Computed values

According to DFT (r2SCAN), TiTaMoAl5 (P4/mmm) has a ΔH_f of -0.29 eV atom⁻¹.
According to DFT (r2SCAN), orthorhombic BaLaBiSeS3 (Pnma) has an electronic contribution to the dielectric constant of 7.56, a lowest zone-center optical phonon frequency of 30 1/cm, a highest optical phonon frequency for q → 0 including the nonanalytic term of 289 1/cm and an average frequency of the IR-active modes of 60 1/cm.
According to a learned potential, on a structure that the potential relaxed and DFT didn't, monoclinic CuPCl8 (C2/c) has a volume of the MLFF-optimized structure without DFT optimization of 25.97 A^3/atom, a formation energy from a machine-learning potential on its own relaxed structure without DFT relaxation of -0.634 eV atom⁻¹ and a machine-learned force field energy above the hull of competing phases (MLFF-optimised geometry, not optimised by DFT) of 55 meV atom⁻¹.
According to DFT (PBE), tetragonal TiRu2Ga (P4/mmm) has a DOS within ~0.2 eV of E_F of 0.632 states/eV per atom and an average v_F of 3.833 10⁵ m/s.
At the DFT (r2SCAN) level, cubic Lu4C3 (I-43d) shows a D_calc of 11.16 g/cm^3, a decomposition energy (negative if stable) of -8 meV atom⁻¹ and a crystal binding energy relative to isolated atoms of 6.24 eV atom⁻¹.
At the DFT (PBEsol) level, tetragonal Rb2CdIn4As (P4/nmm) shows a ΔH_f of -0.20 eV atom⁻¹.
At the DFT (r2SCAN) level, rhombohedral BiFeO3 shows a D_calc of 8.34 g/cm^3, a decomposition energy (negative if stable) of 8 meV atom⁻¹ and a crystal binding energy relative to isolated atoms of 4.57 eV atom⁻¹. In the lab, BiFeO3 (R3c) shows a density of 8.33 g/cm³ (rhombohedral R3c, powder, X-ray density, XRD Rietveld).
At the r2SCAN+rVV10 level, orthorhombic NbSeBr (Imm2) shows a theoretical direct gap E_g^dir of 0.24 eV.
At the r2SCAN+D4 level, CrVO4-type GaPO4 shows a net magnetic moment μ of 0.00 Bohr magnetons per atom.
According to PBEsol+DMFT at 600 K, Ba3MnN3 (P63/m) has a smaller of the magnetic-ion shares of the valence and conduction band edge states in DMFT, taken as 0 when no gap exists or a wide band sets it of 0.0 %.
At the hybrid DFT (HSE06) level, orthorhombic NaBaInAs2 (Cmc2_1) shows a ΔH_f of -0.83 eV atom⁻¹.
At the DFT (r2SCAN) level, orthorhombic La2IrAu (Pbcm) shows a D_calc of 10.62 g/cm^3, a crystal binding energy relative to isolated atoms of 5.49 eV atom⁻¹ and a N(E_F) of 0.68 per eV per atom.
According to DFT (PBEsol), MgPt (P-6m2) has an average volume per atom of 15.8 A^3/atom.
According to DFT (r2SCAN), Y2Ni2Ga (Immm) has a D_calc of 6.60 g/cm^3, a decomposition energy (negative if stable) of -10 meV atom⁻¹, a crystal binding energy relative to isolated atoms of 4.63 eV atom⁻¹ and a N(E_F) of 0.57 per eV per atom.
According to PBE+D3(BJ), arsenic incorporated on the sulfur sublattice (next to 3 V) in hexagonal MoVS4 (P-6m2) (6.25% As) has a DOS within ~0.4 eV of E_F of 0.376 states/eV per atom, a near-E_F spin polarization of -6.49 %, a total spin moment m_s of the cell of 2.876 μ_B and a largest local magnetic moment (spin contribution) of 0.651 μ_B.
At the optB86b-vdW level, GeBr2 (Pnnm) shows a D_calc of 4.38 g/cm^3.